Computed values

tetragonal Fr2PoBr4Cl2 (space group No. 139) by r²SCAN+rVV10 → conduction-band density-of-states effective mass 1.4 m₀, CB effective density of states at 300 K 4.1e+19 per cm³, gap to the next-higher conduction band 0.89 eV, hole effective mass m_p* 1.7 m₀, m_dh* 3.6 m₀, VB effective density of states at 300 K 1.7e+20 per cm³
orthorhombic K2NaI3 (space group No. 71) by r²SCAN+rVV10 → conduction-band density-of-states effective mass 0.32 m₀, CB effective density of states at 300 K 4.6e+18 per cm³, gap to the next-higher conduction band 1.54 eV, hole effective mass m_p* 2.1 m₀, m_dh* 2.6 m₀, VB effective density of states at 300 K 1e+20 per cm³
WO3 (space group Cmcm) by r²SCAN → conduction-band density-of-states effective mass 0.92 m₀, CB effective density of states at 300 K 2.2e+19 per cm³, gap to the next-higher conduction band 0.10 eV, hole effective mass m_p* 1.7 m₀, m_dh* 6.8 m₀, VB effective density of states at 300 K 4.5e+20 per cm³
orthorhombic Ca2SnTe3 (space group No. 71) by r²SCAN+rVV10 → conduction-band density-of-states effective mass 0.99 m₀, CB effective density of states at 300 K 2.5e+19 per cm³, gap to the next-higher conduction band 0.83 eV, hole effective mass m_p* 0.31 m₀, m_dh* 1.9 m₀, VB effective density of states at 300 K 6.4e+19 per cm³
BaAcPSe (space group R3m) by r²SCAN+rVV10 → conduction-band density-of-states effective mass 0.97 m₀, CB effective density of states at 300 K 2.4e+19 per cm³, gap to the next-higher conduction band 2.62 eV, hole effective mass m_p* 0.96 m₀, m_dh* 2.7 m₀, VB effective density of states at 300 K 1.1e+20 per cm³
monoclinic Na2Mg2(C2O4)3·2H2O (space group No. 14) by r²SCAN+rVV10 → conduction-band density-of-states effective mass 12 m₀, CB effective density of states at 300 K 1e+21 per cm³, gap to the next-higher conduction band 0.00 eV, hole effective mass m_p* 7.1 m₀, m_dh* 9.9 m₀, VB effective density of states at 300 K 7.9e+20 per cm³
monoclinic La2TiVS6 (space group No. 14) by r²SCAN → conduction-band density-of-states effective mass 3.0 m₀, CB effective density of states at 300 K 1.3e+20 per cm³, energy offset of the next same-spin conduction band 0.01 eV, hole effective mass m_p* 3.4 m₀, m_dh* 4.4 m₀, VB effective density of states at 300 K 2.4e+20 per cm³
trigonal YCuSeS (space group No. 156) by r²SCAN → conduction-band density-of-states effective mass 3.3 m₀, CB effective density of states at 300 K 1.5e+20 per cm³, gap to the next-higher conduction band 1.74 eV, hole effective mass m_p* 0.71 m₀, m_dh* 1.2 m₀, VB effective density of states at 300 K 3.2e+19 per cm³
triclinic KCuPd2F8 (space group No. 2) by r²SCAN → conduction-band density-of-states effective mass 9.1 m₀, CB effective density of states at 300 K 6.9e+20 per cm³, energy offset of the next same-spin conduction band 0.52 eV, hole effective mass m_p* 3.7 m₀, m_dh* 8.3 m₀, VB effective density of states at 300 K 6e+20 per cm³
orthorhombic BaHfF6 (space group No. 67) by r²SCAN → conduction-band density-of-states effective mass 11 m₀, CB effective density of states at 300 K 9.5e+20 per cm³, gap to the next-higher conduction band 0.00 eV, hole effective mass m_p* 3.2 m₀, m_dh* 5.6 m₀, VB effective density of states at 300 K 3.3e+20 per cm³
trigonal TlCdMoF6 (space group No. 163) by r²SCAN+U → conduction-band density-of-states effective mass 0.48 m₀, CB effective density of states at 300 K 8.2e+18 per cm³, energy offset of the next same-spin conduction band 0.51 eV, energy offset to the CBM of the other spin channel 0.05 eV, hole effective mass m_p* 3.9 m₀, m_dh* 3.2 m₀
triclinic C10H9NO3S (space group No. 2) by r²SCAN+rVV10 → conduction-band density-of-states effective mass 8.3 m₀, CB effective density of states at 300 K 6e+20 per cm³, gap to the next-higher conduction band 0.10 eV, hole effective mass m_p* 5.5 m₀, m_dh* 8.5 m₀, VB effective density of states at 300 K 6.2e+20 per cm³
triclinic K2CdCr2O8·2H2O (space group No. 2) by r²SCAN → conduction-band density-of-states effective mass 6.4 m₀, CB effective density of states at 300 K 4e+20 per cm³, gap to the next-higher conduction band 0.07 eV, hole effective mass m_p* 3.7 m₀, m_dh* 3.3 m₀, VB effective density of states at 300 K 1.5e+20 per cm³
trigonal ordered Cd0.5Zn0.5Se (space group No. 156) by r²SCAN+rVV10 → conduction-band density-of-states effective mass 0.11 m₀, CB effective density of states at 300 K 9.6e+17 per cm³, gap to the next-higher conduction band 1.47 eV, hole effective mass m_p* 0.99 m₀, m_dh* 1.6 m₀, VB effective density of states at 300 K 5.2e+19 per cm³
orthorhombic Mn2Fe5Si8O24 (space group No. 58) by r²SCAN+U → conduction-band density-of-states effective mass 16 m₀, CB effective density of states at 300 K 1.6e+21 per cm³, energy offset of the next same-spin conduction band 0.00 eV, energy offset to the CBM of the other spin channel 1.94 eV, m_dh* 17 m₀, VB effective density of states at 300 K 1.8e+21 per cm³
olivine-type NaGdGeO4 by r²SCAN → conduction-band density-of-states effective mass 0.48 m₀, CB effective density of states at 300 K 8.3e+18 per cm³, energy offset of the next same-spin conduction band 0.78 eV, hole effective mass m_p* 3.8 m₀, m_dh* 6.7 m₀, VB effective density of states at 300 K 4.4e+20 per cm³
cubic NiInCr4Se8 (space group No. 216) by r²SCAN → conduction-band density-of-states effective mass 0.87 m₀, CB effective density of states at 300 K 2e+19 per cm³, energy offset of the next same-spin conduction band 0.22 eV, hole effective mass m_p* 1.8 m₀, m_dh* 2.9 m₀, VB effective density of states at 300 K 1.2e+20 per cm³
orthorhombic RbLaZnSe3 (space group No. 63) by r²SCAN+rVV10 → conduction-band density-of-states effective mass 0.36 m₀, CB effective density of states at 300 K 5.5e+18 per cm³, gap to the next-higher conduction band 0.48 eV, hole effective mass m_p* 1.1 m₀, m_dh* 2.6 m₀, VB effective density of states at 300 K 1.1e+20 per cm³
Ba3SrBi2O9 (space group P-3m1) by r²SCAN → conduction-band density-of-states effective mass 0.26 m₀, CB effective density of states at 300 K 3.4e+18 per cm³, gap to the next-higher conduction band 4.16 eV, hole effective mass m_p* 2.6 m₀, m_dh* 6.3 m₀, VB effective density of states at 300 K 4e+20 per cm³
BaTe3O7 (space group P21/c) by r²SCAN → conduction-band density-of-states effective mass 4.2 m₀, CB effective density of states at 300 K 2.1e+20 per cm³, gap to the next-higher conduction band 0.00 eV, hole effective mass m_p* 15 m₀, m_dh* 16 m₀, VB effective density of states at 300 K 1.6e+21 per cm³
rhombohedral Ba2AuAs (space group No. 160) by r²SCAN+rVV10 → conduction-band density-of-states effective mass 0.91 m₀, CB effective density of states at 300 K 2.2e+19 per cm³, gap to the next-higher conduction band 1.21 eV, hole effective mass m_p* 5.2 m₀, m_dh* 17 m₀, VB effective density of states at 300 K 1.8e+21 per cm³
monoclinic C8H22Br2Si3 (space group No. 15) by r²SCAN+rVV10 → conduction-band density-of-states effective mass 3.6 m₀, CB effective density of states at 300 K 1.7e+20 per cm³, gap to the next-higher conduction band 0.13 eV, hole effective mass m_p* 7.2 m₀, m_dh* 8.9 m₀, VB effective density of states at 300 K 6.7e+20 per cm³
monoclinic Tl2PdI2Br4 (space group No. 12) by r²SCAN+rVV10 → conduction-band density-of-states effective mass 0.64 m₀, CB effective density of states at 300 K 1.3e+19 per cm³, gap to the next-higher conduction band 0.65 eV, hole effective mass m_p* 1.3 m₀, m_dh* 1.9 m₀, VB effective density of states at 300 K 6.8e+19 per cm³
tetragonal CsPb2IF4 (space group No. 123) by r²SCAN → conduction-band density-of-states effective mass 0.38 m₀, CB effective density of states at 300 K 6e+18 per cm³, gap to the next-higher conduction band 1.81 eV, hole effective mass m_p* 0.91 m₀, m_dh* 3.6 m₀, VB effective density of states at 300 K 1.7e+20 per cm³
tetragonal MnGa2S4 (space group No. 121) by r²SCAN → conduction-band density-of-states effective mass 0.35 m₀, CB effective density of states at 300 K 5.2e+18 per cm³, energy offset of the next same-spin conduction band 0.24 eV, hole effective mass m_p* 0.94 m₀, m_dh* 1.8 m₀, VB effective density of states at 300 K 6.2e+19 per cm³
cubic NaClO3 by r²SCAN → conduction-band density-of-states effective mass 24 m₀, CB effective density of states at 300 K 2.9e+21 per cm³, gap to the next-higher conduction band 0.00 eV, hole effective mass m_p* 9.3 m₀, m_dh* 21 m₀, VB effective density of states at 300 K 2.4e+21 per cm³
monoclinic Cu3(PO4)2 (space group No. 14) by r²SCAN → conduction-band density-of-states effective mass 13 m₀, CB effective density of states at 300 K 1.2e+21 per cm³, energy offset of the next same-spin conduction band 0.05 eV, hole effective mass m_p* 4.5 m₀, m_dh* 5.6 m₀, VB effective density of states at 300 K 3.3e+20 per cm³
orthorhombic K2NaAlAs2 (space group No. 72) by r²SCAN+rVV10 → conduction-band density-of-states effective mass 0.19 m₀, CB effective density of states at 300 K 2.1e+18 per cm³, gap to the next-higher conduction band 0.70 eV, hole effective mass m_p* 2.0 m₀, m_dh* 4.5 m₀, VB effective density of states at 300 K 2.4e+20 per cm³
triclinic C12H6O4·2H2O (space group No. 2) by r²SCAN+rVV10 → conduction-band density-of-states effective mass 3.9 m₀, CB effective density of states at 300 K 2e+20 per cm³, gap to the next-higher conduction band 1.29 eV, hole effective mass m_p* 18 m₀, m_dh* 16 m₀, VB effective density of states at 300 K 1.6e+21 per cm³
LiZrRuSb (space group F-43m) by r²SCAN → conduction-band density-of-states effective mass 1.2 m₀, CB effective density of states at 300 K 3.2e+19 per cm³, gap to the next-higher conduction band 0.30 eV, hole effective mass m_p* 0.70 m₀, m_dh* 2.8 m₀, VB effective density of states at 300 K 1.2e+20 per cm³
monoclinic RbLiWS4 (space group No. 11) by r²SCAN+rVV10 → conduction-band density-of-states effective mass 2.0 m₀, CB effective density of states at 300 K 6.8e+19 per cm³, gap to the next-higher conduction band 0.17 eV, hole effective mass m_p* 1.7 m₀, m_dh* 2.6 m₀, VB effective density of states at 300 K 1.1e+20 per cm³
orthorhombic RbZnMoF6 (space group No. 74) by r²SCAN+U → conduction-band density-of-states effective mass 0.34 m₀, CB effective density of states at 300 K 5e+18 per cm³, energy offset of the next same-spin conduction band 0.38 eV, energy offset to the CBM of the other spin channel 0.15 eV, hole effective mass m_p* 4.1 m₀, m_dh* 4.9 m₀